Simulation summary

HSE predicts that the (311) surface of YPtSb (F-43m) (ending in Y over Sb, from the bulk band edges) has a CBM depth below vacuum of 2.08 eV.
r²SCAN gives BaMgPdAl intermetallic (R3m) a wavelength of the dip in R(λ) of 440 nm and a reflectivity at the dip of 23 %.
PET-OMat-S+D3(BJ) (machine-learned potential) predicts that HfTi2SiC4 (P3m1) ((0001) biaxial strain, ε = +1.6%) has a strain energy of 2.831 meV/atom and a ⟨σ∥⟩ (tension positive) of 2.243 GPa.
r2SCAN+SOC predicts that holes in Sc2In4O9 (P-3c1) has a maximum PF/τ at 300 K of 11 ×10¹⁰ W/(m K² s).
r2SCAN+rVV10 gives In4As2S3 (P3m1) a heat of formation of -0.49 eV atom⁻¹.
r2SCAN with HSE06 band edges gives a fluorine dopant on an oxygen site (F_O) in aluminium tantalate (I41md) (Wyckoff site 8b, x = 0, y = 0.2, z = 0.25) (remark: further charges may be stable) a luminescence band width at 300 K for capture of a hole by the defect with charge 0 of 0.72 eV.
r²SCAN gives Ca3Cu6Ga2 intermetallic (Im-3m) an electric field gradient Vzz at Ca of 2.34 ×10²¹ V/m², a η of the EFG at Ca of 0.00, an absolute value of eQV_zz/h at the calcium nucleus of 2.31 MHz, a maximum calcium nuclear quadrupole resonance (NQR) frequency of 0.495 MHz, an electric field gradient Vzz at Cu of 5.44 ×10²¹ V/m² and a η of the EFG at Cu of 0.03.
r²SCAN gives Ca2OTe (P4/nmm) (T/K = 600) a 50% quantile of the κL-weighted phonon frequency distribution of 63 cm⁻¹ and a 90% quantile of the κL-weighted phonon frequency distribution of 256 cm⁻¹.
revTPSS predicts that chalcopyrite copper indium telluride has a heat of formation of -0.16 eV atom⁻¹. As measured, it has a formation enthalpy of -107.1 kJ/mol.
r2SCAN+rVV10 predicts that C8H32N4O16P4 (P-1) has a n(O 2p) per atom summed over filled states of 5.0, a normalized first moment of the occupied O 2p projected density of states about the VBM of -2.47 eV, a n(N 2p) per atom summed over filled states of 3.7 and a normalized first moment of the occupied N 2p projected density of states about the VBM of -6.12 eV.
GGA-PBEsol gives Ni3AuZn (C2/c) an electronic DOS in a window of about ±0.2 eV centered on the Fermi energy of 1.225 states/eV per atom.
HSE gives BiPdSbO6 (P312) an ion-clamped dielectric constant of 6.04, a refraction index of 2.46, an optical anisotropy Δn of 0.140, a R (below Eg) of 0.178 and a high-frequency polarizability α∞ of 17.8 Å³ per formula unit.
r²SCAN predicts that AlTi3V2N3 (P4/mmm) has a largest local moment of 1.43 Bohr magnetons, a μ0M of 0.00 T, an unsigned degree of spin polarisation at EF of 0.00 % and a min(E_non-FM) − EFM of -263 meV per magnetic atom.
r2SCAN with HSE06 band edges predicts that a carbon dopant on an oxygen site (C_O) in palladium(II) sulfate (C2/c) (on the 8f position with (x, y, z) = (0.17, 0.06, 0.79)) (remark: further charges may be stable) has an E(+/2+) - E_VBM of 0.37 eV, an E_CBM - E(+/2+) of 2.78 eV, an E(0/+) - E_VBM of 0.93 eV and an E_CBM - E(0/+) of 2.23 eV.
HISS gives NbW4Mo intermetallic (C2/m) (ε_[010] = +3%, uniaxial) a lowest Γ-point phonon frequency excluding acoustic modes (imaginary reported as negative) of 165.2 cm⁻¹.
LDA predicts that Ti8Mo2CoNi intermetallic (I4/mmm) has an electronic DOS in a window of about ±0.4 eV centered on the Fermi energy of 1.417 states/eV per atom.